r²SCAN predicts that lead magnesium niobate (space group P-3m1) has a magnetic moment of 0.00 μB/formula unit.
HSE06+D3 predicts that vanadyl molybdate (space group P4/n) (remark: D3 may have made this false; in its own antiferromagnetic order) has a net magnetic moment of 0.00 μB/formula unit.
r²SCAN+rVV10 gives Ba<sub>5</sub>P<sub>3</sub> (space group Cmcm) (remark: the magnetic order is undecided) a net moment of 0.82 μB/formula unit.
HSE gives Sr<sub>3</sub>Ga<sub>2</sub>O<sub>6</sub> (space group R-3m) a magnetic moment of 0.00 μB/formula unit.
r²SCAN predicts that UOs2 (space group P63/mmc) has a total magnetic moment of 1.72 μB/formula unit.
r²SCAN gives W<sub>2</sub>CoPt<sub>9</sub> (space group P4/mmm) (remark: another spin order may be lower) a total spin moment of 0.99 μB/formula unit.
r²SCAN+U gives Zn<sub>2</sub>MnTa<sub>2</sub>O<sub>8</sub> (space group C2/c) a net magnetisation of 0.00 μB per formula unit.
r²SCAN gives Cr<sub>2</sub>GaN MAX phase a magnetic moment of 0.00 μB/formula unit.